Computed values

elpasolite Cs2AgSbCl6 by MS2 -> calculated VBM–CBM gap 1.45 eV
MgSn3O4 in P4mm, tetragonal by HSE06@PBE -> calculated VBM–CBM gap 1.77 eV
Sn2SSe3 in Cm, monoclinic by PBEsol+D3 -> calculated VBM–CBM gap 0.74 eV
CsAgSe in P4/nmm by HSE06+D3 -> calculated VBM–CBM gap 1.78 eV
GaAlF4 in P21/m by r2SCAN+D4 -> calculated VBM–CBM gap 3.78 eV
Ba5O4(OH)2 in P-3m1, trigonal by HSE06+D3 -> calculated VBM–CBM gap 3.58 eV
AlBN2 in P3m1, trigonal, -1.5% uniaxial strain parallel to [1-100] by HSE06@PBE -> calculated VBM–CBM gap 5.46 eV
Ge2C in P4_2/ncm, tetragonal by r²SCAN -> calculated VBM–CBM gap 1.46 eV
WC-type NbN, +1% uniaxial strain parallel to [11-20] by LDA -> calculated VBM–CBM gap 0.00 eV; vs experimental value: unstrained NbN (δ, cubic, Fm-3m): band gap 0 eV (a metal, no gap)
beta-HgI2 by HSE06+D3 -> calculated VBM–CBM gap 2.61 eV; vs experimental value: band gap 2.39 eV (β)
Li2ZrN2 in P-3m1 by HSE06@PBE -> calculated VBM–CBM gap 2.92 eV
Zr3Te2S4 in P3m1, trigonal by HSE06 -> calculated VBM–CBM gap 0.00 eV